Simulation summary

* CaMg5N2Bi2 in I4/mmm: DFT-LDA (remark: doubtful: the cell and its end members may not have kept one structure) excess enthalpy over a mechanical mixture of Pm-3m Ca3NBi and Pm-3m Mg3NBi 1.525 meV per atom